DFT results

At the r2SCAN level, Zn2HgIn3P3S3 (No. 8) shows a unit cell volume of 571.8 Å³ and a number of formula units Z of 2. At the r2SCAN+rVV10 level, KGe5P7 (No. 10) shows a unit cell volume of 581.6 Å³, a number of formula units Z of 2 and a volume per atom of 22.37 Å³. According to r2SCAN, K8Ni2Se2Cl7 (No. 139) has a unit cell volume (38 atoms) of 954.9 Å³ and a volume per atom of 25.13 Å³. According to PBEsol, SiGe5O12 (No. 1) has a conventional cell volume (18 atoms) of 241.3 Å³ and a volume per atom of 13.41 Å³. According to r2SCAN+rVV10, Ba2(PO4)I (No. 57) has a unit cell volume of 629.1 Å³, a number of atoms in the cell of 32 and a volume per atom of 19.66 Å³. At the PBEsol level, Rh2Cu3 (No. 12) shows a cell volume of 124.0 Å³ and a number of formula units Z of 2. According to PBEsol, Rb2Mg8YLuSb8 (No. 12) has a conventional cell volume of 1159 Å³ and a number of atoms in the cell of 40. According to AM05, BaLa2O2 (No. 139) (remark: doubtful: it relaxed to a cell whose proportions differ from the given one's by over 8%) has a volume of the conventional unit cell (Z = 2) of 317.6 Å³. According to r2SCAN, AlPt (R-3m) has a volume of the conventional unit cell (hexagonal axes, Z = 3) of 88.73 Å³. At the PET-MAD-S 1.6 (machine-learned potential) level, 3R-AgInO2 shows a unit cell volume (hexagonal axes, 12 atoms) of 176.8 Å³. According to r2SCAN, BaSeCl (No. 71) has a unit-cell volume (12 atoms) of 409.8 Å³. According to PET-OMat-S (machine-learned potential), HfTaC2 (P4/mmm) has a unit cell volume (4 atoms) of 47.19 Å³ and a volume per atom of 11.80 Å³. At the r2SCAN level, HgMoNi2 (No. 123) shows a unit-cell volume (Z = 1) of 56.25 Å³. According to r2SCAN, La8CoPdPt2 (No. 10) has a conventional cell volume of 386.3 Å³ and a number of formula units Z of 1. At the PBE level, ZrSi4CGe4 (R3m) shows a cell volume (hexagonal axes) of 598.9 Å³, a number of atoms in the cell of 30 and a volume per atom of 19.96 Å³. According to MACE-MPA-0 (machine-learned potential), Cd2HgSeTe2 (No. 119) has a unit cell volume (Z = 2) of 414.8 Å³. According to PET-OMAD-S (machine-learned potential), ordered Ga0.625Al0.375As (No. 38) has a conventional cell volume (32 atoms) of 729.6 Å³. According to r2SCAN, ScHf2Ir2PtSnBiTe (No. 44) has a unit cell volume (Z = 2) of 386.8 Å³. At the r2SCAN+rVV10 level, Cs2MgSe2 (Ibam) shows a volume of the conventional unit cell of 732.0 Å³ and a number of formula units Z of 4. At the r2SCAN level, NaHo2Te3 (No. 156) shows a volume of the conventional unit cell of 544.7 Å³ and a number of atoms in the cell of 18. According to r2SCAN, Zr2Pt2Ga (No. 15) has a cell volume of 359.2 Å³, a number of formula units Z of 4 and a volume per atom of 17.96 Å³. At the MACE-MPA-0 (machine-learned potential) level, Li3TaSe2Te2 (No. 216) shows a conventional cell volume (Z = 8) of 2149 Å³. At the TPSS level, HfZrMoAu (No. 99) shows a conventional cell volume (4 atoms) of 75.32 Å³ and a volume per atom of 18.83 Å³. According to r2SCAN, ordered Mg0.5Zn0.5O (No. 33) has a volume of the conventional unit cell (16 atoms) of 188.8 Å³. At the PBEsol level, CdSnSe2 (No. 166) shows a unit cell volume (hexagonal axes) of 292.3 Å³ and a number of formula units Z of 3. At the HISS level, Cd3SeC3 (No. 187) shows a volume of the unit cell of 114.9 Å³ and a number of atoms in the cell of 7. At the r2SCAN level, BOF (No. 29) shows a unit cell volume (Z = 4) of 114.7 Å³. According to PBE+rVV10L, Cd3P2 (No. 224) has a unit cell volume (Z = 2) of 240.7 Å³. At the MACE-MPA-0 (machine-learned potential) level, CoInAgCu2 (No. 63) shows a volume of the conventional unit cell of 299.3 Å³ and a number of formula units Z of 4. At the HSE06 level, Co4RhNi (P-6m2) shows a unit cell volume of 74.83 Å³ and a number of atoms in the cell of 6. At the PBEsol level, CsKNa2Te2 (P21/m) shows a unit cell volume of 441.6 Å³, a number of formula units Z of 2 and a volume per atom of 36.80 Å³. According to r2SCAN, Ti5BBi3 (No. 193) has a unit cell volume (18 atoms) of 326.7 Å³ and a volume per atom of 18.15 Å³.